HSE06 run on ZrIn16Pb7O40 (space group Fmm2, No. 42) finished: computed energy gap including spin-orbit interaction = 1.84 eV
r2SCAN run on Ga4CuIr3La2 (space group P-4m2, No. 115) finished: dip position in the reflection spectrum = 620 nm, reflectivity at the dip wavelength = 51 %
r2SCAN+rVV10 run on C16H10CdN6S2 (space group P-1) finished: single-axis rms displacement u_rms (Cd, 298 K) = 0.145 Å, single-axis rms displacement u_rms (C, 298 K) = 0.138 Å, single-axis rms displacement u_rms (N, 298 K) = 0.157 Å, single-axis rms displacement u_rms (H, 298 K) = 0.203 Å, single-axis rms displacement u_rms (S, 298 K) = 0.161 Å
r2SCAN+rVV10 run on MnBiBa2S5 (space group Cmc2_1, No. 36), calculated at 300 K finished: cubic-to-harmonic force ratio in percent at classical thermal displacements = 22, percentage share of four-phonon interactions in the scattering of heat-conducting phonons = 10, coherences' conductivity κC as a percentage of total lattice thermal conductivity = 16
r2SCAN+rVV10 run on KUSe4 (space group C2/m) finished: ⟨γ⟩_Wulff = 0.31 J m⁻², proportion of the equilibrium particle surface occupied by the dominant facet type = 41 %, flatness of the equilibrium crystal shape = 1.54, elongation of the equilibrium crystal habit = 1.49, equilibrium morphology sphericity = 0.80, formation energy ΔEf for a 5 nm crystallite = -1.082 eV per atom
r2SCAN run on Cs2Ca2Br5Cl (space group Amm2) finished: average nearest-neighbor distance around Br (CN = 2) = 2.875 Å
r2SCANh run on Sr3Co2O6 (space group Cmce) finished: electronic band gap (r2SCANh hybrid meta-GGA) = 2.13 eV, r²SCANh direct–fundamental gap difference = 0.10 eV
r2SCAN run on In2O5P(01-1) surface (space group P-1, No. 2), O-terminated, with O and In beneath finished: Δz of surface O (positive away from the slab center) = 0.01 Å